Simulation summary

Formula	Space group	Theory	Remark	Result
In2GaAlP4	P3m1	GFN1-xTB (tight binding)	-	cell volume per atom 24.0 Å³/atom
NiAl(111) (Pm3̄m)/K₂PtCl₄(100) (P4/mmm) Schottky contact	-	r2SCAN+rVV10 with HSE06 band edges	this method failed a lab check: a barrier's change between two metals on one substrate	barrier height Φ<sub>Bn</sub> 0.624 eV; barrier height Φ<sub>Bp</sub> 2.45 eV